DFT results

In24GeBi22Te [Pmm2] by r²SCAN+rVV10 => bulk modulus 36 GPa
GdAlH6 [R-3m, no. 166] by PET-OMat-S (machine-learned potential) => bulk modulus 67 GPa
Cu2Nb8O21 [C2/m, no. 12] by r2SCAN meta-GGA => bulk modulus 225 GPa
YSc3O6 [Ibca, no. 73] by r2SCAN meta-GGA => bulk modulus 171 GPa
Li4Fe3CrO8 [C222] by r²SCAN+U => bulk modulus 143 GPa
BaCa3Si10O6N12 [P1, no. 1] by r2SCAN meta-GGA => bulk modulus 145 GPa
AgAu2F12 [P-1, no. 2] by r²SCAN+rVV10 => bulk modulus 25 GPa
NdNiGe2 [Cmcm] by r2SCAN meta-GGA => bulk modulus 106 GPa